First-principles data

Co3NbSi4 (space group R3, no. 146)
functional: LDA
cell volume (hexagonal axes, 24 atoms): 286.9 Å³

MoW3S8 (space group Pmm2, no. 25)
functional: LDA
cell volume: 206.0 Å³
number of formula units Z: 1

YCs3Br6 (space group Fm-3m, no. 225)
functional: r²SCAN
cell volume: 1870 Å³
number of formula units Z: 4

Zn2Cu4Si2S6TeSe (space group Pm, no. 6)
functional: SevenNet-0 (machine-learned potential)
cell volume: 316.1 Å³
number of formula units Z: 1
volume per atom: 19.75 Å³

Si (space group C2/m)
functional: MACE-MPA-0 (machine-learned potential)
cell volume (16 atoms): 339.2 Å³
volume per atom: 21.20 Å³

TiPtNiRu (space group F-43m, no. 216)
functional: PBEsol
cell volume (Z = 4): 218.6 Å³

CuCo3CaB (space group P6/mmm, no. 191)
functional: SevenNet-0 (machine-learned potential)
cell volume (Z = 2): 153.6 Å³

PZT 50/50 (space group P4/mcc, no. 124)
functional: SevenNet-0+D3(BJ) (machine-learned potential)
cell volume: 266.5 Å³
number of atoms in the cell: 20
volume per atom: 13.32 Å³

sodium orthoantimonate (space group P2/c, no. 13)
functional: PBEsol
cell volume (Z = 2): 196.6 Å³

KNbS2 (space group P63/mmc)
functional: r²SCAN+rVV10
cell volume: 159.4 Å³
number of formula units Z: 2
volume per atom: 19.92 Å³

Ba2PbTiO6 (space group P4mm)
functional: PBE
cell volume: 149.2 Å³
number of atoms in the cell: 10

GeSiCSn (space group Pmm2)
functional: r²SCAN
cell volume: 147.1 Å³
number of atoms in the cell: 8